Simulation summary

formula, symmetry, method, remark, result
NbS2, P-6m2, r2SCAN+D3(BJ), -, cell volume V 62.55 Å³; number of formula units Z 1
Ce2Co3Ga, P6_3/mmc, r2SCAN, -, conventional cell volume 189.0 Å³; number of formula units Z 2; volume per atom 15.75 Å³
LaYAuZn, F-43m, PBEsol, -, unit cell volume 384.1 Å³; number of atoms in the cell 16; volume per atom 24.01 Å³
BaBF5, Amm2, PBEsol, -, volume of the unit cell (14 atoms) 192.7 Å³
CaCdSi2O6, C2/c, r2SCAN+rVV10, -, conventional cell volume 481.4 Å³; number of formula units Z 4
K2Hg2BiSb, P-6m2, PBE+D3, doubtful: it relaxed to a cell whose proportions differ from the given one's by over 8%, cell volume V 202.2 Å³; number of atoms in the cell 6; volume per atom 33.70 Å³
MgZnGe2P4, I-4, HSEsol, -, unit cell volume 329.8 Å³; number of formula units Z 2
K2ZnSb2Te5, P2_1/m, HSEsol, -, conventional cell volume 674.6 Å³; number of formula units Z 2; volume per atom 33.73 Å³
CaAuSb, P6_3mc, PET-MAD-S 1.6 (machine-learned potential), -, volume of the conventional unit cell 151.6 Å³; number of atoms in the cell 6
α-Sn, Fd-3m, PBE, -, unit cell volume 294.4 Å³; number of atoms in the cell 8; volume per atom 36.80 Å³
Sr3Co2O6, C2/c, r2SCAN+U, -, volume of the conventional unit cell (44 atoms) 556.2 Å³; volume per atom 12.64 Å³
Ag2CuTaSe4, P-42m, r2SCAN, -, volume of the unit cell 219.4 Å³; number of atoms in the cell 8
ordered Cs0.75Rb0.25Te, Pm, r2SCAN, -, cell volume 357.7 Å³; number of atoms in the cell 8
ordered CdS0.2Se0.4Te0.4, R3m, Stillinger-Weber (force field), -, unit-cell volume (hexagonal axes) 883.9 Å³; number of atoms in the cell 30
Ta4AlSi, I422, PBEsol, -, conventional cell volume (Z = 2) 195.5 Å³; volume per atom 16.29 Å³
Cu4TiS4, I-42m, r2SCAN+rVV10, -, unit-cell volume (18 atoms) 305.1 Å³; volume per atom 16.95 Å³
Mn8CoNi3Al4, P-43m, PET-OMat-S (machine-learned potential), -, unit cell volume (Z = 1) 191.5 Å³
Ti3Zn2Al, P4/mmm, LAK, -, volume of the conventional unit cell (6 atoms) 96.41 Å³
Sc6PtGa5, Cmmm, r2SCAN, -, cell volume 445.0 Å³; number of atoms in the cell 24
SiSn, Pmma, vdW-DF-C09, -, unit cell volume 109.1 Å³; number of formula units Z 2; volume per atom 27.29 Å³
CaMgP2Te3Se3, P1, MACE-MPA-0+D3(BJ) (machine-learned potential), -, unit cell volume 275.4 Å³; number of atoms in the cell 10; volume per atom 27.54 Å³
Ba4SbICl4, Cm, PBEsol, -, unit cell volume 741.3 Å³; number of atoms in the cell 20; volume per atom 37.07 Å³
LaHg3Al, I4mm, HSE06, -, volume of the conventional unit cell 241.7 Å³; number of atoms in the cell 10; volume per atom 24.17 Å³
ZnFe2CrO6, R3, MACE-MPA-0 (machine-learned potential), -, cell volume (hexagonal axes) 315.2 Å³; number of formula units Z 3; volume per atom 10.51 Å³
B2 ErZn, -, MACE-MPA-0 (machine-learned potential), -, volume of the unit cell 43.93 Å³; number of atoms in the cell 2
Nb2W3S5Se5, Cm, PBE+D3(BJ), -, unit cell volume (30 atoms) 571.8 Å³
FeAsTe, P2_1/c, HISS, -, unit cell volume 211.8 Å³; number of atoms in the cell 12
Heusler Fe2TiAl, -, r2SCAN, -, unit cell volume (16 atoms) 194.2 Å³
Nb4Ni3PtSi8, I-42m, PBEsol, -, unit-cell volume (Z = 2) 445.9 Å³
Tl2O3, R-3c, PBE0, -, cell volume V (hexagonal axes) 424.5 Å³; number of atoms in the cell 30
D022 TiAl3, -, LAK, -, cell volume 126.6 Å³; number of atoms in the cell 8
CuCo4GaS8, F-43m, r2SCAN, -, unit cell volume 866.3 Å³; number of formula units Z 4